Simulation summary

At the HISS level, Ti4ZnInO2 in P-6m2 shows a cell volume (8 atoms) of 106.6 Å³ and a volume per atom of 13.32 Å³.

At the DFT-HSE06 level, HfRh$_{2}$Al$_{5}$ in Cm shows a cell volume of 251.1 Å³ and a number of atoms in the cell of 16.

At the r2SCANh level, Cu$_{8}$Ga$_{7}$VO$_{16}$ in C2/m shows a cell volume (Z = 2) of 697.0 Å³.

According to rev-vdW-DF2, NbZr3Se6Te2 in P3m1 has a cell volume of 306.1 Å³ and a number of formula units Z of 1.

According to MACE-MPA-0 (machine-learned potential), thoreaulite (SnTa$_{2}$O$_{6}$) has a cell volume of 483.4 Å³ and a number of formula units Z of 4.

According to DFT-r2SCAN, ScNiZn5 in P4/mmm has a cell volume (Z = 1) of 108.4 Å³.

At the revTPSS level, Fe$_{3}$Si in Fm$\bar{3}$m shows a cell volume of 169.1 Å³ and a number of formula units Z of 4.

At the r2SCAN+rVV10 level, La$_{2}$ZnNiS$_{6}$ in P1 shows a cell volume of 1674 Å³ and a number of formula units Z of 8.

At the DFT-HSE06 level, Fe5Cd in Cmmm shows a cell volume (12 atoms) of 166.1 Å³ and a volume per atom of 13.84 Å³.

At the MACE-MPA-0 (machine-learned potential) level, CsLaSn$_{2}$O$_{6}$ in I$\bar{4}$2m shows a cell volume of 288.3 Å³, a number of atoms in the cell of 20 and a volume per atom of 14.41 Å³.

According to DFT-PBE, Mg$_{2}$SSe in P$\bar{4}$m2 has a cell volume of 99.61 Å³ and a number of atoms in the cell of 4.

According to DFT-r2SCAN, WMo$_{2}$Al in Fm$\bar{3}$m has a cell volume (Z = 4) of 246.4 Å³ and a volume per atom of 15.40 Å³.